Calculated properties

PET-MAD-S 1.6 (machine-learned potential) predicts that Ni4GeSi (No. 187) has a unit cell volume of 66.43 Å³ and a number of formula units Z of 1.

r²SCAN gives NaK5Te3 (No. 189) a unit cell volume of 395.5 Å³ and a number of atoms in the cell of 9.